Calculated properties

crystal & space group & functional & E_form [eV/atom] \\
\hline
monoclinic LiYO2 & P21/c & DFT (r2SCAN) & -3.16 \\